Crystal	Space group	Theory	√⟨u_c²⟩ of In at 298 K [Å]	Root-mean-square displacement of indium perpendicular to the c axis at 298 K [Å]	√⟨u_c²⟩ of As at 298 K [Å]	Root-mean-square displacement of arsenic perpendicular to the c axis at 298 K [Å]	√⟨u_c²⟩ of P at 298 K [Å]	Root-mean-square displacement of phosphorus perpendicular to the c axis at 298 K [Å]
ordered InAs0.5P0.5	P-4m2	r2SCAN+rVV10	0.107	0.106	0.098	0.100	0.100	0.098